Simulation summary

MgPd5Au6 in P-3m1 by r²SCAN -> cell volume 195.2 Å³, number of atoms in the cell 12
Cr6Pd2NiRb6Te12 in Fmmm by r2SCAN+rVV10 -> volume of the conventional unit cell 3402 Å³, number of atoms in the cell 108, volume per atom 31.50 Å³
S (sulfur) in P3_221 by rev-vdW-DF2 -> cell volume 210.5 Å³, number of atoms in the cell 9, volume per atom 23.39 Å³
Tl3SbS3 in R3m by r²SCAN -> unit cell volume (hexagonal axes) 609.4 Å³, number of formula units Z 3
ZrCuSiAs-type LaZnAsO in P4/nmm by r2SCAN+rVV10 -> cell volume (Z = 2) 150.0 Å³, volume per atom 18.75 Å³
Mg(OH)2·2H2O in I-4m2 by r2SCAN+D3 -> unit cell volume 142.1 Å³, number of formula units Z 2, volume per atom 6.460 Å³
L21 GaPd2Sc by GGA-PBE -> volume of the conventional unit cell 261.0 Å³, number of formula units Z 4
VTaLi2O6 in R-3 by revTPSS -> volume of the unit cell (hexagonal axes) 300.3 Å³, number of atoms in the cell 30, volume per atom 10.01 Å³
hollandite titanium dioxide in I4/m by r²SCAN -> unit cell volume (Z = 8) 307.7 Å³, volume per atom 12.82 Å³
Ge (germanium) in Ia-3 by DFT-LDA -> unit cell volume 334.3 Å³, number of atoms in the cell 16, volume per atom 20.89 Å³
Cr2O5B in C2/c by GGA-PBE -> cell volume V (32 atoms) 291.2 Å³
AlZn in P4/nmm by GGA-PBEsol -> conventional cell volume (4 atoms) 60.60 Å³
Al3YB2N6 in P3m1 by PET-MAD-S 1.6 (machine-learned potential) -> unit cell volume (Z = 1) 120.7 Å³, volume per atom 10.06 Å³
SnTe2 (tin ditelluride) in R-3m by vdW-DF-C09 (remark: doubtful: it relaxed to a cell whose proportions differ from the given one's by over 8%) -> unit-cell volume (hexagonal axes, Z = 9) 846.4 Å³, volume per atom 31.35 Å³
Pd4Ge in P-1 by r²SCAN -> cell volume V (Z = 2) 149.4 Å³
TiHfPb2O6 in R3m by GGA-PBE -> unit cell volume (hexagonal axes) 407.1 Å³, number of atoms in the cell 30, volume per atom 13.57 Å³